Measurements on Tl2SnTe5 (I4/mcm) find a density of 7.4 g/cm³ (tetragonal, X-ray density). At the r2SCAN+rVV10 level, Tl2SnTe5 (space group I4/mcm) shows a shear modulus of 13.6 GPa, a Young's modulus of 34.8 GPa, a Poisson ratio of 0.28, a density of 7.25 g/cm³, a hydrostatic bulk modulus of 25.9 GPa and a universal anisotropy index of 0.61.